Calculated properties

PET-OMat-S (machine-learned potential) gives V$_2$WHfC$_4$ [C2/m, #12] a unit-cell volume of 163.9 Å³, a number of formula units Z of 2 and a volume per atom of 10.24 Å³.
r²SCAN gives Pb$_2$Si$_3$Ge$_3$ [Cm, #8] a unit cell volume of 410.0 Å³ and a number of atoms in the cell of 16.